| Compound | Symmetry | System | Method | Maximum distance from Ag to its first-shell neighbors [Å] | (V − V0)/V0 [%] |
|---|---|---|---|---|---|
| intermetallic Ag7Cu3 | C2/m | at 12 GPa | r²SCAN | 2.920 | -7.989 |